Computed values

r2SCAN shifted to the HSE06 gap run on TlAlW2O8 in P-3m1 finished: refractive index at long wavelengths = 1.87, electronic permittivity = 3.48, refractive index at 589 nm = 1.90, birefringence at long wavelengths = 0.043, birefringence at 589 nm = 0.044, Abbe number = 36